First-principles data

Calculations on HgCdBe2Se4 (space group No. 82) with MACE-MPA-0+D3(BJ) (machine-learned potential) yield a cell volume of 351.4 Å³ and a number of formula units Z of 2.
With DFT-r2SCAN, we obtain for AlNi2CaAs (space group No. 119) a cell volume V (Z = 2) of 163.0 Å³ and a volume per atom of 16.30 Å³.